{"compound": "LuOs2Ge2", "space_group": "I4/mmm", "method": "DFT-LDA", "unit cell volume [Å³]": 167.4, "number of atoms in the cell": 10}
{"compound": "D-type erbium disilicate", "method": "HSE", "unit-cell volume (Z = 2) [Å³]": 277.6, "volume per atom [Å³]": 12.62}